Within DFT-r2SCAN, tetragonal TiNi4Pt3 (space group I4/mmm, tetragonal) is found to have a formation energy from the elements of -0.37 eV/atom.
monoclinic Tl3TmBi2Te6 (space group C2/m, monoclinic) was studied in r2SCAN+rVV10, where its formation energy from the elements equals -0.63 eV/atom.
A random alloy of Ba5NbTa3O15 (space group P-3m1) was studied in DFT-r2SCAN, where its formation energy from the elements equals -3.29 eV/atom.
Within DFT-r2SCAN, orthorhombic Y3TaB7 (space group Cmcm, orthorhombic) is found to have a formation energy from the elements of -0.66 eV/atom.